Calculated properties

Calculations on PbF2 (Fm-3m) with PET-OMat-S (machine-learned potential) yield a unit cell volume of 215.4 Å³ and a number of formula units Z of 4.
Calculations on CoPtPdNi (Pmmm) with PBEsol yield a unit cell volume of 51.03 Å³ and a number of formula units Z of 1.
With PET-OMAD-S (machine-learned potential), we obtain for Ba4PTe2I (I4/mmm) a unit cell volume of 648.9 Å³ and a number of atoms in the cell of 16.
With PBE, we obtain for ScBSb2 (#8) a unit cell volume (24 atoms) of 509.5 Å³.
Calculations on LiBF4 (#63) with r2SCAN+D3(BJ)-ATM yield a unit cell volume (24 atoms) of 241.3 Å³ and a volume per atom of 10.05 Å³.
With r2SCAN+rVV10, we obtain for Tl2TcBr4Cl2 (#12) a unit cell volume (Z = 2) of 509.4 Å³.
With r2SCAN, we obtain for Nb2Tc (#139) a unit cell volume (Z = 2) of 100.2 Å³.
With MACE-MPA-0 (machine-learned potential), we obtain for NbRuCo (#194) a unit cell volume of 84.46 Å³ and a number of atoms in the cell of 6.